- Pb2Mn2Te5 (P-3m1): LDA (remark: another spin order may be lower) net magnetic moment 8.14 μB per formula unit